DFT results

- B5GdMgO10 (space group P21/c): r2SCAN cell volume V 611.3 Å³, number of formula units Z 4
- LiPt (space group P-6m2): BLYP cell volume V 29.23 Å³, number of formula units Z 1, volume per atom 14.61 Å³
- MgRu3Tm4 (space group Im-3m): r2SCAN cell volume V (Z = 2) 315.4 Å³, volume per atom 19.71 Å³
- AlCoNb (space group P-62m): PBEsol cell volume V 125.6 Å³, number of formula units Z 3
- Ca3Ge2Sr (space group Pmc21): HSE06 cell volume V 355.2 Å³, number of formula units Z 2
- CoCu16O32Y7 (space group C2): r2SCANh cell volume V 1186 Å³, number of formula units Z 2
- BiCaHMg (space group P4/nmm): vdW-DF3-opt1 cell volume V (Z = 2) 170.0 Å³, volume per atom 21.25 Å³
- PbMgSe2 (space group R-3m): PBEsol cell volume V (hexagonal axes, 12 atoms) 292.1 Å³